P3121 BeF2(10-10) on P3221 SiO2(01-11); r2SCAN+rVV10; minimum interfacial distance: 1.47 Å
CdMnCrS4 (space group #74); r2SCAN; Cr-site Vzz: -1.04 ×10²¹ V/m²; ηQ(Cr): 0.26; absolute value of the nuclear quadrupole coupling constant of chromium: 3.78 MHz; highest ν_NQR(Cr): 1.91 MHz
largely disordered Ti3Tl on amorphous ZrO2 with 7 O/nm² between them; r2SCAN with HSE06 band edges (remark: a learned potential made the glass; doubtful); p-type SBH: 4.146 eV
Cu2MoCl6 (space group #148), -1.5% biaxial strain in the (0001) plane; r2SCAN+D3(BJ); electronic DOS in a window of about ±0.2 eV centered on the Fermi energy: 0.467 states/eV per atom; spin polarisation in the vicinity of the Fermi level: 99.95 %; largest single-site spin moment (m_max): 2.026 μ_B; ΔE vs. the undeformed cell: 2.757 meV per atom; average in-plane stress (tensile positive): -1.242 GPa
Y3Mg3Cu2Au (space group #189); r2SCAN; G-modulus: 22.7 GPa; Young's modulus of elasticity: 61.1 GPa; negative ratio of transverse to axial strain: 0.35; density: 5.60 g/cc; bulk modulus: 66.8 GPa; universal elastic anisotropy index: 1.1
Ba2In2Ga (space group #12); r2SCAN; product of resistivity and electron mean free path along the least favourable axis: 115 ×10⁻¹⁶ Ω m²
Mg6PdZn5 (space group #10); r2SCAN; minimum magnesium–palladium bond distance d_min: 2.75 Å; minimum magnesium–zinc bond distance d_min: 2.75 Å
PdTl2Cl6 (space group #225); PBEsol+DMFT; long-time d-shell moment in the paramagnet (maximum over sites): 0.000 μ_B; largest instantaneous d-shell moment m_inst: 1.068 μ_B
anatase HfO2 (space group I41/amd), +2% uniaxial strain along [001]; LDA; calculated band gap: 4.35 eV [experiment: unstrained HfO2 (phase not stated): band gap 5.9 eV]
Sr7CaMn5Ti3O24 (space group #8); r2SCAN+U; hole mass along the b-axis: 1.1 m₀; hole effective mass along [100]: 1.1 m₀; m*h,∥c: 26 m₀
Pd14CuTe (space group #38); r2SCAN; per-atom electron population of the occupied Pd(4d) states: 9.3; mean energy of the filled palladium 4d states measured from the Fermi level: -2.51 eV; per-atom electron population of the occupied Cu(3d) states: 9.8; mean energy of the filled copper 3d states measured from the Fermi level: -2.18 eV; per-atom electron population of the occupied Te(5s) states: 1.7; mean energy of the filled tellurium 5s states measured from the Fermi level: -12.77 eV
4H-SiC (space group P63mc), B on C's site, site 2a at 0 0 0.19; HSE06 (remark: further charges may be stable); emission linewidth at 300 K for electron capture by the 0 charge state: 0.46 eV